First-principles data

When orthorhombic TaMoCoPt (Pmmm) is calculated with PBEsol, the lowest optical phonon at the zone centre (negative if imaginary) is 123.2 cm⁻¹.

We ran HSE06 on D019 Fe3Ge and found that its formation energy is -0.09 eV/atom.

We ran r²SCAN on tetragonal BaAg2CrS4 (I-42m) and found that its formation energy is -0.95 eV/atom.

When pyrochlore Lu2V2O7 (bands: r2scan) is calculated with r²SCAN, the width W of the frontier d bands is 1.34 eV, the strongest hopping in the frontier d bands is 0.186 eV and the spread of the frontier d orbitals' levels is 0.31 eV.